crystal; symmetry; method; ΔHf [eV per atom]
rhombohedral ordered Na0.5Li0.5CaI3; R3; PET-OMat-S (machine-learned potential); -1.57